Calculated properties

Li₇VAs₄ in C2/c by DFT (r2SCAN) -> electron m* (∥ b) 2.1 mₑ, me* (9° from [001]) 2.1 mₑ, effective mass of electrons at an angle of 9° to the normal of the (100) plane 4.6 mₑ
CaCl₂·2H₂O in Pbcn, p-type carriers by HSE06 with spin–orbit coupling -> thermopower S with 1e+18 carriers/cm³ at room temperature 785 uV/K, thermopower S with 1e+19 carriers/cm³ at room temperature 586 uV/K, thermopower S with 1e+20 carriers/cm³ at room temperature 388 uV/K, thermopower S with 1e+21 carriers/cm³ at room temperature 190 uV/K
Mg₂ZnSeS₂ in Cmc2₁, Ni(Mg) by r²SCAN with HSE06 band edges -> ZPL position for hole capture by a center of charge -1 2.72 eV, lattice reorganization energy λ (h⁺ capture, initial q = -1) 0.28 eV, mean energy of the phonons coupled to hole capture by a centre of charge -1 36 meV, lower bound on the Huang–Rhys factor S for hole capture in charge state -1 7.7, classical barrier height Eb for nonradiative h⁺ capture at q = -1 5.26 eV, Eem (radiative h⁺ capture, initial charge -1) 2.43 eV
ZnInAsTe in R3m by r²SCAN+rVV10 and r²SCAN -> maximum longitudinal piezoelectric stress coefficient 0.09 C/m2, maximum longitudinal piezoelectric coefficient d33* 0.9 pC/N, maximum shear piezoelectric response d_shear 1.6 pC/N, hydrostatic piezoelectric strain coefficient (magnitude) 0.7 pC/N, largest longitudinal piezoelectric voltage constant 7.8 mV m/N, max. thickness-mode k² 0.1 %
CeHg₃ in P6₃/mmc by DFT (r2SCAN) -> relative change in magnetic moment per unit volumetric strain, (dM/M)/(dV/V) 0.50, hydrostatic bulk modulus 59.8 GPa
ZnPdCl₆ in P3̄1c by r²SCAN+rVV10 -> minimum Pd–Cl interatomic distance 2.33 Å, minimum Zn–Cl interatomic distance 2.44 Å
SrAl₄S₇ in Pmn2₁, for T = 300 K by DFT (r2SCAN) -> 50% quantile of the κL-weighted phonon frequency distribution for a 100 nm grain size 103 cm⁻¹, 90% quantile of the κL-weighted phonon frequency distribution for a 100 nm grain size 423 cm⁻¹
Ti₃CoPd₂ in P4/mmm by DFT (r2SCAN) -> Ti 3d contribution to N(EF) in states per eV per Ti atom 1.12, Co 3d contribution to N(EF) in states per eV per Co atom 0.26, Pd 4d contribution to N(EF) in states per eV per Pd atom 0.31
AgCrIrO₆ in P3̄1c by DFT (r2SCAN) -> absolute local spin moment on Cr including SOC 1.55 Bohr magnetons, absolute local spin moment on Ir including SOC 0.52 Bohr magnetons
Na₂HgO₂ (110) (I4/mmm) covered by Rb₂O (110) (Fm3̄m) by r²SCAN+rVV10 with HSE06 band edges -> valence band offset of Rb₂O with respect to Na₂HgO₂ 1.60 eV, conduction band offset of Rb₂O with respect to Na₂HgO₂ 1.56 eV
Li₁₀SiP₂S₁₂ in P4₂mc by hybrid DFT (HSE06) -> magnetic moment per atom 0.00 μB/atom
RbMnTiSe₃ in P2₁/m by r²SCAN+rVV10 -> magnetic moment per atom 0.00 μB/atom
Cs₂HfS₃ in Cmcm by r²SCAN+rVV10 -> isochoric specific heat capacity (298 K) 0.260 J g⁻¹ K⁻¹
Zr₂IrRu₃ in R3̄m by DFT (r2SCAN) -> V/N 16.5 A^3/atom
SrCuF4 in I4/mcm by hybrid DFT (HSE06) -> maximum absolute site-projected moment within Cu spheres 0.81 Bohr magnetons
Na2BaUF8 in P1 by hybrid DFT (HSE06) -> maximum absolute site-projected moment within U spheres 1.70 Bohr magnetons